First-principles data

According to r2SCAN with HSE06 band edges, an aluminum substitutional on magnesium in Mg2VN3 (Cmc21) (in the growth limit that most favours this defect) has a charge-state +1 formation energy (E_F at the VB maximum) of -1.61 eV and a charge-state 0 formation energy (E_F at the VB maximum) of 0.87 eV.
At the r2SCAN+rVV10 with HSE06 band edges level, an oxygen substitutional on phosphorus in chalcopyrite CdSnP2 (I-42d) (in the growth limit that most favours this defect) shows a charge-state +1 formation energy (E_F at the VB maximum) of 1.20 eV and a charge-state -1 formation energy (E_F at the VB maximum) of 2.86 eV.
According to r2SCAN with HSE06 band edges, Ag on Cu's site in Ag3Cu3P2S8 (P1) (site 1a at 0.49 0.84 0.25, in the growth that favours it most) has a charge-state 0 formation energy (E_F at the VB maximum) of 0.03 eV and a charge-state -2 formation energy (E_F at the VB maximum) of 4.85 eV.
At the r2SCAN with HSE06 band edges level, Ge on Ca's site in Ca2Ge3O8 (C2/m) (in the growth that favours it most) (remark: further charges may be stable) shows a charge-state +2 formation energy (E_F at the VB maximum) of -3.55 eV, a charge-state +1 formation energy (E_F at the VB maximum) of -1.19 eV and a charge-state 0 formation energy (E_F at the VB maximum) of 1.35 eV.
At the r2SCAN with HSE06 band edges level, a vacancy on the oxygen sublattice in Sr2Bi2O2S3 (C2/m) (in the growth limit that most favours this defect) shows a charge-state +2 formation energy (E_F at the VB maximum) of -0.47 eV and a charge-state +1 formation energy (E_F at the VB maximum) of 0.61 eV.
According to r2SCAN with HSE06 band edges, a sulfur substitutional on fluorine in tetragonal ZnF2 (in the growth limit that most favours this defect) (remark: further charges may be stable) has a charge-state +3 formation energy (E_F at the VB maximum) of -2.88 eV, a charge-state 0 formation energy (E_F at the VB maximum) of 2.36 eV and a charge-state -1 formation energy (E_F at the VB maximum) of 6.02 eV.
At the r2SCAN with HSE06 band edges level, a zinc interstitial in Zn3BeS4 (I-42m) (in the growth limit that most favours this defect) (remark: further charges may be stable) shows a charge-state +1 formation energy (E_F at the VB maximum) of 1.53 eV, a charge-state 0 formation energy (E_F at the VB maximum) of 4.19 eV, a charge-state -1 formation energy (E_F at the VB maximum) of 7.69 eV, a charge-state -2 formation energy (E_F at the VB maximum) of 11.15 eV and a charge-state -3 formation energy (E_F at the VB maximum) of 15.89 eV.
At the r2SCAN with HSE06 band edges level, a zirconium substitutional on lutetium in NaLuS2 (R-3m) (in the growth limit that most favours this defect) (remark: further charges may be stable) shows a charge-state +1 formation energy (E_F at the VB maximum) of -2.08 eV, a charge-state -1 formation energy (E_F at the VB maximum) of 3.48 eV and a charge-state -2 formation energy (E_F at the VB maximum) of 7.04 eV.
At the r2SCAN with HSE06 band edges level, an aluminum substitutional on zinc in Ba2ZnSi2O7 (C2/c) (in the growth limit that most favours this defect) (remark: further charges may be stable) shows a charge-state +1 formation energy (E_F at the VB maximum) of -3.70 eV and a charge-state -1 formation energy (E_F at the VB maximum) of 7.58 eV.
At the r2SCAN with HSE06 band edges level, a lithium substitutional on cadmium in Cd3BeS4 (P-43m) (in the growth limit that most favours this defect) shows a charge-state +1 formation energy (E_F at the VB maximum) of 0.79 eV, a charge-state 0 formation energy (E_F at the VB maximum) of 1.04 eV and a charge-state -1 formation energy (E_F at the VB maximum) of 1.55 eV.
At the r2SCAN+rVV10 with HSE06 band edges level, a hydrogen interstitial in Tc3Se4I (P21/c) (in the growth limit that most favours this defect) shows a charge-state +1 formation energy (E_F at the VB maximum) of 1.00 eV, a charge-state 0 formation energy (E_F at the VB maximum) of 2.12 eV and a charge-state -1 formation energy (E_F at the VB maximum) of 3.41 eV.
According to r2SCAN with HSE06 band edges, antisite zinc on the arsenic sublattice in CaZn2As2 (P-3m1) (in the growth limit that most favours this defect) has a charge-state +1 formation energy (E_F at the VB maximum) of 1.86 eV, a charge-state 0 formation energy (E_F at the VB maximum) of 2.18 eV, a charge-state -1 formation energy (E_F at the VB maximum) of 2.74 eV, a charge-state -2 formation energy (E_F at the VB maximum) of 3.66 eV and a charge-state -3 formation energy (E_F at the VB maximum) of 4.88 eV.
According to r2SCAN+rVV10 with HSE06 band edges, a vacancy on the germanium sublattice in Cs2GeCl6 (Fm-3m) (in the growth limit that most favours this defect) has a charge-state +2 formation energy (E_F at the VB maximum) of 3.44 eV, a charge-state +1 formation energy (E_F at the VB maximum) of 4.21 eV, a charge-state 0 formation energy (E_F at the VB maximum) of 5.14 eV, a charge-state -1 formation energy (E_F at the VB maximum) of 7.10 eV, a charge-state -2 formation energy (E_F at the VB maximum) of 10.13 eV and a charge-state -3 formation energy (E_F at the VB maximum) of 14.57 eV.
According to r2SCAN with HSE06 band edges, a fluorine substitutional on sulfur in kesterite-type Cu2ZnGeS4 (in the growth limit that most favours this defect) (remark: further charges may be stable) has a charge-state +1 formation energy (E_F at the VB maximum) of 0.47 eV and a charge-state -1 formation energy (E_F at the VB maximum) of 2.44 eV.
According to r2SCAN with HSE06 band edges, C on P's site in Ba3(BO3)P (P63/mmc) (in the growth that favours it most) has a charge-state +2 formation energy (E_F at the VB maximum) of 2.22 eV, a charge-state +1 formation energy (E_F at the VB maximum) of 2.33 eV, a charge-state 0 formation energy (E_F at the VB maximum) of 3.06 eV and a charge-state -1 formation energy (E_F at the VB maximum) of 4.46 eV.
At the r2SCAN+rVV10 with HSE06 band edges level, N on O's site in SrSn2Cl6·5H2O (C2/c) (site 8f at 0.18 0.07 0.32, in equilibrium with the phases into which the crystal would decompose) shows a charge-state +1 formation energy (E_F at the VB maximum) of 0.75 eV, a charge-state 0 formation energy (E_F at the VB maximum) of 2.71 eV and a charge-state -1 formation energy (E_F at the VB maximum) of 3.98 eV.
At the r2SCAN with HSE06 band edges level, interstitial H in BaGe2P2 (P42mc) (in the growth that favours it most) shows a charge-state +1 formation energy (E_F at the VB maximum) of 0.72 eV and a charge-state -1 formation energy (E_F at the VB maximum) of 2.60 eV.
According to r2SCAN with HSE06 band edges, interstitial Zr in Sr2Zr7O16 (R-3) (in the growth that favours it most) (remark: further charges may be stable) has a charge-state +4 formation energy (E_F at the VB maximum) of -11.25 eV, a charge-state +3 formation energy (E_F at the VB maximum) of -7.67 eV, a charge-state +2 formation energy (E_F at the VB maximum) of -4.02 eV and a charge-state +1 formation energy (E_F at the VB maximum) of 0.14 eV.
At the r2SCAN with HSE06 band edges level, Si vacancy in Mg2GeSiN4 (Pmn21) (in the growth that favours it most) (remark: further charges may be stable) shows a charge-state +4 formation energy (E_F at the VB maximum) of 3.71 eV, a charge-state +3 formation energy (E_F at the VB maximum) of 3.75 eV, a charge-state +2 formation energy (E_F at the VB maximum) of 4.08 eV, a charge-state +1 formation energy (E_F at the VB maximum) of 5.27 eV, a charge-state 0 formation energy (E_F at the VB maximum) of 7.11 eV and a charge-state -1 formation energy (E_F at the VB maximum) of 9.42 eV.
At the r2SCAN with HSE06 band edges level, N on S's site in AgCuHgSiS4 (I-4) (in the growth that favours it most) (remark: further charges may be stable) shows a charge-state +1 formation energy (E_F at the VB maximum) of 3.38 eV, a charge-state 0 formation energy (E_F at the VB maximum) of 2.98 eV and a charge-state -1 formation energy (E_F at the VB maximum) of 3.56 eV.
According to r2SCAN with HSE06 band edges, a phosphorus substitutional on silicon in Ba3SiO5 (I4/mcm) (in the growth limit that most favours this defect) (remark: further charges may be stable) has a charge-state +1 formation energy (E_F at the VB maximum) of -2.99 eV.
According to r2SCAN with HSE06 band edges, a hydrogen interstitial in CaGe2O5 (P-1) (in the growth limit that most favours this defect) has a charge-state +1 formation energy (E_F at the VB maximum) of -1.98 eV and a charge-state -1 formation energy (E_F at the VB maximum) of 6.28 eV.
According to r2SCAN with HSE06 band edges, a lanthanum substitutional on calcium in Li2CaGeO4 (I-42m) (in the growth limit that most favours this defect) has a charge-state +1 formation energy (E_F at the VB maximum) of -3.38 eV and a charge-state -1 formation energy (E_F at the VB maximum) of 7.02 eV.
At the r2SCAN+rVV10 with HSE06 band edges level, a nitrogen substitutional on sulfur in Sr3TeS2 (Immm) (in the growth limit that most favours this defect) shows a charge-state +1 formation energy (E_F at the VB maximum) of 1.63 eV, a charge-state 0 formation energy (E_F at the VB maximum) of 1.82 eV and a charge-state -1 formation energy (E_F at the VB maximum) of 2.85 eV.
According to r2SCAN with HSE06 band edges, a tellurium interstitial in MgTe2O5 (Pbcn) (in the growth limit that most favours this defect) (remark: further charges may be stable) has a charge-state +2 formation energy (E_F at the VB maximum) of 1.68 eV, a charge-state +1 formation energy (E_F at the VB maximum) of 3.43 eV, a charge-state 0 formation energy (E_F at the VB maximum) of 4.04 eV and a charge-state -1 formation energy (E_F at the VB maximum) of 6.13 eV.
According to r2SCAN with HSE06 band edges, a lithium substitutional on magnesium in sodalite-type Mg4P6N12S (in the growth limit that most favours this defect) (remark: further charges may be stable) has a charge-state 0 formation energy (E_F at the VB maximum) of 1.91 eV and a charge-state -1 formation energy (E_F at the VB maximum) of 3.38 eV.
According to r2SCAN with HSE06 band edges, a lithium interstitial in rutile GeO2 (in the growth limit that most favours this defect) has a charge-state +1 formation energy (E_F at the VB maximum) of -1.28 eV and a charge-state 0 formation energy (E_F at the VB maximum) of 2.43 eV.
According to r2SCAN with HSE06 band edges, an yttrium substitutional on barium in cubic BaF2 (Fm-3m) (in the growth limit that most favours this defect) has a charge-state +1 formation energy (E_F at the VB maximum) of -7.07 eV.
At the r2SCAN with HSE06 band edges level, a nitrogen substitutional on oxygen in Rb2Na3ReO6 (C2/m) (8j site at (0.22, 0.37, 0.7), most favorable growth conditions for the defect) shows a charge-state +2 formation energy (E_F at the VB maximum) of -1.20 eV, a charge-state +1 formation energy (E_F at the VB maximum) of 0.41 eV, a charge-state 0 formation energy (E_F at the VB maximum) of 2.34 eV and a charge-state -1 formation energy (E_F at the VB maximum) of 4.42 eV.
According to r2SCAN+rVV10 with HSE06 band edges, a magnesium interstitial in Na14Mg2Te9 (P-3) (in the growth limit that most favours this defect) (remark: further charges may be stable) has a charge-state +1 formation energy (E_F at the VB maximum) of -0.45 eV and a charge-state 0 formation energy (E_F at the VB maximum) of 1.88 eV.
According to r2SCAN+rVV10 with HSE06 band edges, Sn on Bi's site in BiI3 (P-31m) (in equilibrium with the phases into which the crystal would decompose) has a charge-state +1 formation energy (E_F at the VB maximum) of -0.18 eV, a charge-state 0 formation energy (E_F at the VB maximum) of 0.60 eV and a charge-state -1 formation energy (E_F at the VB maximum) of 1.98 eV.
According to r2SCAN with HSE06 band edges, a manganese substitutional on magnesium in tetragonal Sr2MgMoO6 (in the growth limit that most favours this defect) has a charge-state +5 formation energy (E_F at the VB maximum) of -8.18 eV, a charge-state +4 formation energy (E_F at the VB maximum) of -7.60 eV, a charge-state +3 formation energy (E_F at the VB maximum) of -6.79 eV, a charge-state +2 formation energy (E_F at the VB maximum) of -5.93 eV, a charge-state +1 formation energy (E_F at the VB maximum) of -3.02 eV and a charge-state 0 formation energy (E_F at the VB maximum) of -0.03 eV.